First-principles data

Pd2Mg3Sc3 (space group P-62m) by DFT-r2SCAN => mean Bader charge (Sc) 1.38 e, mean Bader charge (Mg) 0.65 e, mean Bader charge (Pd) -3.05 e
Rh6LaGeSb3 (space group P-6m2) by DFT-r2SCAN => mean Bader charge (La) 1.54 e, mean Bader charge (Rh) -0.43 e, mean Bader charge (Ge) 0.41 e, mean Bader charge (Sb) 0.22 e
Zn23Tm6 (space group Fm-3m) by DFT-r2SCAN => mean Bader charge (Tm) 1.38 e, mean Bader charge (Zn) -0.35 e
C6H4ClIO (space group P21/c) by r2SCAN+rVV10 => mean Bader charge (C) 0.06 e, mean Bader charge (H) 0.23 e, mean Bader charge (O) -1.23 e, mean Bader charge (I) 0.18 e, mean Bader charge (Cl) -0.23 e
FrAu2As (space group Cmcm) by r2SCAN+rVV10 => mean Bader charge (Fr) 0.80 e, mean Bader charge (Au) -0.37 e, mean Bader charge (As) -0.07 e
Pt6PaLi (space group P4/mmm) by DFT-r2SCAN => mean Bader charge (Li) 0.88 e, mean Bader charge (Pa) 1.94 e, mean Bader charge (Pt) -0.47 e
Pd8Zn (space group I4/mmm) by DFT-r2SCAN => mean Bader charge (Pd) -0.08 e, mean Bader charge (Zn) 0.61 e
SrNiZn (space group P-6m2) by DFT-r2SCAN => mean Bader charge (Sr) 1.32 e, mean Bader charge (Ni) -0.85 e, mean Bader charge (Zn) -0.47 e
Ti6InC (space group R-3) by DFT-r2SCAN => mean Bader charge (Ti) 0.67 e, mean Bader charge (In) -1.58 e, mean Bader charge (C) -2.47 e
La6As3P2O (space group C2/m) by r2SCAN+rVV10 => mean Bader charge (La) 1.66 e, mean Bader charge (As) -1.67 e, mean Bader charge (P) -1.75 e, mean Bader charge (O) -1.47 e
Ga3CuSr (space group Cmcm) by DFT-r2SCAN => mean Bader charge (Sr) 1.36 e, mean Bader charge (Cu) -0.55 e, mean Bader charge (Ga) -0.27 e
AgCoSc3 (space group Fmmm) by DFT-r2SCAN => mean Bader charge (Sc) 1.36 e, mean Bader charge (Co) -2.41 e, mean Bader charge (Ag) -1.66 e